With r2SCAN, we obtain for PtRh (space group P4/mmm) a L* value of 91, a color coordinate a* of 0.00, a colour coordinate b* of 2 and a C* (CIELAB color) of 2.
Calculations on YScMo2 (space group P4mm) with r2SCAN yield a L* value of 78, a color coordinate a* of -2, a colour coordinate b* of 2 and a C* (CIELAB color) of 3.
With r2SCAN, we obtain for Zr6PtSe2 (space group P-62m) a L* value of 81, a color coordinate a* of -2, a colour coordinate b* of 4 and a C* (CIELAB color) of 5.
Calculations on MgNi6Si4 (space group P-6m2) with r2SCAN yield a L* value of 76, a color coordinate a* of -5, a colour coordinate b* of -1 and a C* (CIELAB color) of 5.
Calculations on Al3GaRu4 (space group Pmmm) with r2SCAN yield a L* value of 61, a color coordinate a* of 29, a colour coordinate b* of -8 and a C* (CIELAB color) of 30.
Calculations on MoRhTiV (space group P4mm) with r2SCAN yield a L* value of 84, a color coordinate a* of 0.00, a colour coordinate b* of 7 and a C* (CIELAB color) of 7.
Calculations on GaMg2Sn2 (space group Cmc21) with r2SCAN yield a L* value of 92, a color coordinate a* of 0.00, a colour coordinate b* of 0.00 and a C* (CIELAB color) of 0.00.
Calculations on GeMgZn4 (space group F-43m) with r2SCAN yield a L* value of 93, a color coordinate a* of -1, a colour coordinate b* of 1 and a C* (CIELAB color) of 1.
With r2SCAN, we obtain for Ni6P4Y (space group P-6m2) a L* value of 71, a color coordinate a* of 1, a colour coordinate b* of 2 and a C* (CIELAB color) of 2.
With r2SCAN, we obtain for Ag5Ba6Mg (space group Cmmm) a L* value of 66, a color coordinate a* of -5, a colour coordinate b* of -19 and a C* (CIELAB color) of 19.
With r2SCAN, we obtain for HfRh2Zr (space group Amm2) a L* value of 77, a color coordinate a* of 1, a colour coordinate b* of 2 and a C* (CIELAB color) of 2.
Calculations on HfIn3Te8Y3 (space group R-3m) with r2SCAN+rVV10 yield a L* value of 69, a color coordinate a* of -3, a colour coordinate b* of -2 and a C* (CIELAB color) of 3.